Compound & Space group & Functional & Result \\
\hline
rock-salt SnTe & Fm-3m & DFT (PBE) & conventional cell volume 262.9 Å³; number of atoms in the cell 8; volume per atom 32.86 Å³ \\
trigonal TaVCN & P3m1 & DFT (PBEsol) & conventional cell volume 39.60 Å³; number of atoms in the cell 4 \\
cubic Zn$_{2}$AgPt & Fm$\bar{3}$m & DFT (r2SCAN) & conventional cell volume 236.1 Å³; number of atoms in the cell 16 \\
Ag2ZnSiTe4 & I-4 & SCAN0 & conventional cell volume (16 atoms) 469.2 Å³ \\
Sc4As3S & Cmmm & r2SCAN+D3(BJ) & conventional cell volume 311.4 Å³; number of formula units Z 2; volume per atom 19.46 Å³ \\
orthorhombic NaB$_{3}$CN$_{2}$ & Cmcm & hybrid DFT (HSE06) & conventional cell volume (Z = 4) 316.1 Å³ \\
tetragonal Cu$_{2}$MgCa$_{3}$ & P4/mmm & DFT (PBEsol) & conventional cell volume 145.1 Å³; number of formula units Z 1 \\
monoclinic Sn$_{7}$Cu$_{2}$La$_{6}$ & C2/m & DFT (r2SCAN) & conventional cell volume 852.6 Å³; number of atoms in the cell 30 \\
tetragonal PbAgSeF & P4/nmm & SevenNet-0 (machine-learned potential) & conventional cell volume (Z = 2) 168.4 Å³ \\
orthorhombic TaTiO$_{4}$ & Cmc2$_{1}$ & DFT (PBEsol) & conventional cell volume 293.7 Å³; number of atoms in the cell 24; volume per atom 12.24 Å³ \\
hexagonal lanthanum oxide & P$\bar{3}$m1 & DFT (PBEsol) & conventional cell volume 80.03 Å³; number of atoms in the cell 5 \\
tetragonal MnMo$_{3}$Nb$_{4}$ & P4/mmm & DFT (r2SCAN) & conventional cell volume 131.2 Å³; number of atoms in the cell 8; volume per atom 16.40 Å³ \\